iron(III) oxybromide [Pca2_1, no. 29]; r2SCAN+U+rVV10; area-normalized exfoliation energy: 13.0 meV/Å²
Sr2CaBi2Cu2O8 [Ccc2]; r2SCAN+rVV10; area-normalized exfoliation energy: 23.0 meV/Å²; exfoliation energy: 22 meV per atom; Φ_monolayer: 2.15 eV; layer height h from lowest to highest nucleus: 12.32 angstrom; strain ε of the layer when freed from the bulk: 0.0 %
intermetallic BaSr2Cu [Cmcm, no. 63]; r2SCAN+rVV10; area-normalized exfoliation energy: 46.8 meV/Å²; exfoliation energy: 278 meV per atom; monolayer DOS at E_F: 1.16 per eV per atom; Φ_monolayer: 2.72 eV; layer height h from lowest to highest nucleus: 4.61 angstrom
InSiS3 [P-31m, no. 162]; r2SCAN+rVV10; area-normalized exfoliation energy: 16.8 meV/Å²
CuMnP2S6 [C2, no. 5]; r2SCAN+rVV10; area-normalized exfoliation energy: 16.8 meV/Å²; exfoliation energy: 51 meV per atom; monolayer ionization potential: 5.97 eV; electron affinity of the monolayer: 5.66 eV
Co(AsF6)2 [P-1]; r2SCAN+U+rVV10; area-normalized exfoliation energy: 15.3 meV/Å²; exfoliation energy: 23 meV per atom; monolayer ionization potential: 9.73 eV; electron affinity of the monolayer: 5.62 eV; layer height h from lowest to highest nucleus: 6.88 angstrom
2H-niobium diselenide; r2SCAN+rVV10; area-normalized exfoliation energy: 22.58 meV/Å²; E_exf (no vdW term): 4.6 meV/Å²
Pd2VSe3 (palladium vanadium selenide) [P2_1/m, no. 11]; r2SCAN+rVV10; area-normalized exfoliation energy: 26.5 meV/Å²; exfoliation energy: 86 meV per atom; monolayer DOS at E_F: 0.50 per eV per atom; Φ_monolayer: 5.27 eV; net moment μ_net of the free-standing layer: 0.45 μB per formula unit
Nb2PtSe2S4 [C2/m, no. 12]; r2SCAN+rVV10; area-normalized exfoliation energy: 23.1 meV/Å²; exfoliation energy: 78 meV per atom; monolayer DOS at E_F: 0.14 per eV per atom; Φ_monolayer: 5.42 eV; layer height h from lowest to highest nucleus: 3.54 angstrom